Computed values

CsCl-type TlBr (Pm-3m), on the lattice of TlI by DFT-PBE → hole mass (harmonic mean over directions) 0.489 m_e; vs observed: unstrained TlBr (cubic, Pm-3m): hole mass 0.7 m_e (polaron)
Al2GaScN4 (P4mm) by DFT-PBEsol → hole mass (harmonic mean over directions) 0.307 m_e
cubic boron monoarsenide, under biaxial strain of +1.5% in the (001) plane by GFN1-xTB (tight binding) → hole mass (harmonic mean over directions) 0.196 m_e, energy relative to the unstrained cell 5.762 meV/atom, mean in-plane stress, positive in tension 4.585 GPa
ZrZn2Cu4GeS8 (Amm2) by DFT-PBE → hole mass (harmonic mean over directions) 0.466 m_e
SnGeSi2O8 (Imm2), under biaxial strain of +1% in the (010) plane by DFT (LDA) → hole mass (harmonic mean over directions) 1.319 m_e
Hf4Sr2PbBaO12 (P4/mmm) by DFT-PBE (remark: doubtful) → hole mass (harmonic mean over directions) 1.422 m_e
Zn4HgTe5 (Imm2) by GLLB-SC → hole mass (harmonic mean over directions) 0.171 m_e
AlYLa2O6 (P-6m2) by DFT-PBE (remark: doubtful) → hole mass (harmonic mean over directions) 2.426 m_e
GaInN2 (P-4m2) by PW91+SOC → hole mass (harmonic mean over directions) 0.134 m_e
3C-carborundum by DFT-PBEsol → hole mass (harmonic mean over directions) 0.491 m_e; vs observed: hole mass 0.45 m_e (3C)
In3P2As (I-4m2) by DFT (LDA) (remark: doubtful: the gap is so narrow that the bands may be inverted) → hole mass (harmonic mean over directions) 0.058 m_e
ZnSiN2 (zinc silicon nitride) (R3m), biaxially strained by +1.5% in the (0001) plane, cell otherwise fixed by vdW-DF → hole mass (harmonic mean over directions) 0.491 m_e, energy relative to the unstrained cell 5.505 meV/atom, mean in-plane stress, positive in tension 5.167 GPa